First-principles data

r²SCAN gives TeO3 [Pnma] a Cv (T = 50 K) of 6.0 J/(mol K), a Cv (T = 100 K) of 24.4 J/(mol K), a Cv (T = 200 K) of 54.4 J/(mol K), a Cv (T = 298 K) of 71.2 J/(mol K), a Cv (T = 600 K) of 90.4 J/(mol K) and a Cv (T = 1000 K) of 96.0 J/(mol K).

PBEsol+DMFT predicts that Ruddlesden–Popper Sr3V2O7 has a Sommerfeld parameter γ of 18.66 mJ/(mol K²).

r²SCAN gives V3NiAl2C [Fd-3m] a formation energy relative to the convex hull of 0.0 meV/atom, a crystal binding energy relative to isolated atoms of 5.34 eV/atom, a Fermi-level density of states of 0.56 per eV per atom, a bare Sommerfeld coefficient of 9.31 mJ/(mol K²) and a density ρ of 5.55 g/cm^3.

r²SCAN gives Co2ZnB [C2/m] a formation energy relative to the convex hull of 42 meV/atom, a crystal binding energy relative to isolated atoms of 4.41 eV/atom, a Fermi-level density of states of 0.54 per eV per atom, a bare Sommerfeld coefficient of 5.08 mJ/(mol K²) and a density ρ of 8.15 g/cm^3.

r2SCAN+rVV10 predicts that SrSn3Se4 [Pm] has a Cv (T = 50 K) of 100.8 J/(mol K), a Cv (T = 100 K) of 160.8 J/(mol K), a Cv (T = 200 K) of 188.0 J/(mol K), a Cv (T = 298 K) of 194.4 J/(mol K), a Cv (T = 600 K) of 198.4 J/(mol K) and a Cv (T = 1000 K) of 199.2 J/(mol K).

PBEsol+DMFT predicts that Ti4LiAg [P4/mmm] has a Sommerfeld parameter γ of 10.950 mJ/(mol K²).

r²SCAN predicts that scheelite-type AgTcO4 [I41/a] has a Cv (T = 50 K) of 38.4 J/(mol K), a Cv (T = 100 K) of 67.8 J/(mol K), a Cv (T = 200 K) of 99.0 J/(mol K), a Cv (T = 298 K) of 115.2 J/(mol K), a Cv (T = 600 K) of 136.8 J/(mol K) and a Cv (T = 1000 K) of 144.6 J/(mol K).

r²SCAN gives spinel ZnRh2O4 a Cv (T = 50 K) of 13.3 J/(mol K), a Cv (T = 100 K) of 43.4 J/(mol K), a Cv (T = 200 K) of 97.3 J/(mol K), a Cv (T = 298 K) of 128.8 J/(mol K), a Cv (T = 600 K) of 161.0 J/(mol K) and a Cv (T = 1000 K) of 169.4 J/(mol K).

r²SCAN gives Zr2Ir5Al [Pbam] a formation energy relative to the convex hull of 0.0 meV/atom, a crystal binding energy relative to isolated atoms of 7.26 eV/atom, a Fermi-level density of states of 0.50 per eV per atom, a bare Sommerfeld coefficient of 9.36 mJ/(mol K²), a density ρ of 15.61 g/cm^3 and a SOC-corrected formation energy of -0.912 eV/atom.

PBEsol+DMFT predicts that WVTe4 [Amm2] has a Sommerfeld parameter γ of 19.296 mJ/(mol K²).

r²SCAN predicts that Au2Pb has a reaction volume change ΔV/V0 (elements → compound) of -2.11 %, an energy of formation ΔEf of -17.88 kJ/mol and an energy above competing phases of -6.0 kJ/mol.

PBEsol+DMFT predicts that LaPdSn [P-62m] (+1.5% uniaxial strain along [11-20]) has a Sommerfeld parameter γ of 2.220 mJ/(mol K²).

PET-MAD, harmonic, on a structure that the potential relaxed and DFT didn't predicts that MgTa2N4 [P4122] has an edge ratio ν_high/ν_low of the lowest-lying vibrational band gap predicted by an ML potential (1 for a gapless spectrum) of 1.14, a zero-point vibrational energy (ZPVE) from a machine-learning interatomic potential of 73.0 meV/atom and a vibrational entropy at 298 K from a machine-learning potential of 126.7 J/(mol K).

r²SCAN predicts that InSn5 [Cmmm] has a formation energy relative to the convex hull of 199 meV/atom, a crystal binding energy relative to isolated atoms of 2.92 eV/atom, a Fermi-level density of states of 0.54 per eV per atom, a bare Sommerfeld coefficient of 7.62 mJ/(mol K²), a density ρ of 7.24 g/cm^3 and a SOC-corrected formation energy of 0.204 eV/atom.

r²SCAN predicts that Pt5InSn [P4/mmm] has a formation energy relative to the convex hull of 42 meV/atom, a crystal binding energy relative to isolated atoms of 5.28 eV/atom, a Fermi-level density of states of 0.40 per eV per atom, a bare Sommerfeld coefficient of 6.51 mJ/(mol K²), a density ρ of 16.36 g/cm^3 and a SOC-corrected formation energy of -0.372 eV/atom.

r²SCAN gives Y2Co2Ga [C2/c] a formation energy relative to the convex hull of 91 meV/atom, a crystal binding energy relative to isolated atoms of 4.41 eV/atom, a Fermi-level density of states of 0.71 per eV per atom, a bare Sommerfeld coefficient of 8.35 mJ/(mol K²) and a density ρ of 6.57 g/cm^3.

r2SCAN+rVV10 predicts that a-La0.7Al0.15Zr0.1Hf0.05O1.57 (remark: a learned potential made the glass) has a vibrational entropy at 300 K of 2.87 k_B per atom and a zero-point vibrational energy of 57.0 meV/atom.

r2SCAN+rVV10 predicts that Y5SnSe4 [I4/m] has a formation energy relative to the convex hull of 2 meV/atom, a crystal binding energy relative to isolated atoms of 5.44 eV/atom, a Fermi-level density of states of 0.39 per eV per atom, a bare Sommerfeld coefficient of 9.1 mJ/(mol K²), a density ρ of 5.85 g/cm^3 and a SOC-corrected formation energy of -1.845 eV/atom.

r²SCAN gives Y2Cu2Au [C2/m] a formation energy relative to the convex hull of 78 meV/atom, a crystal binding energy relative to isolated atoms of 4.34 eV/atom, a Fermi-level density of states of 0.62 per eV per atom, a bare Sommerfeld coefficient of 7.35 mJ/(mol K²), a density ρ of 8.09 g/cm^3 and a SOC-corrected formation energy of -0.469 eV/atom.

r2SCAN+rVV10, quasi-harmonic to first order, at constant pressure, with the electrons' part, if any gives Cs2NaVO4 [P21/m] a constant-pressure heat capacity Cp at 300 K computed with the r2SCAN functional of 168.0 J/(mol K).

r2SCAN+rVV10 gives La7PtCl12 [R-3] a formation energy relative to the convex hull of 92 meV/atom, a crystal binding energy relative to isolated atoms of 4.94 eV/atom, a Fermi-level density of states of 0.25 per eV per atom, a bare Sommerfeld coefficient of 12.0 mJ/(mol K²), a density ρ of 4.15 g/cm^3 and a SOC-corrected formation energy of -2.368 eV/atom.

PBEsol+DMFT predicts that CoRh [Pnma] (on the lattice of CoNi) has a Sommerfeld parameter γ of 11.316 mJ/(mol K²).

PBEsol+DMFT gives NiGa2Al [Cmcm] a Sommerfeld parameter γ of 2.396 mJ/(mol K²).

r²SCAN predicts that Sc2Zr2BiAs [I4mm] has a formation energy relative to the convex hull of 87 meV/atom, a crystal binding energy relative to isolated atoms of 4.88 eV/atom, a Fermi-level density of states of 1.00 per eV per atom, a bare Sommerfeld coefficient of 14.16 mJ/(mol K²), a density ρ of 6.98 g/cm^3 and a SOC-corrected formation energy of -0.770 eV/atom.